DFT results

r2SCAN+rVV10 predicts that the cubic YNi2(110)/tetragonal ZnSnSb2(110) interface has a shortest distance across of 2.37 Å and an interface dipole of -0.528 eV.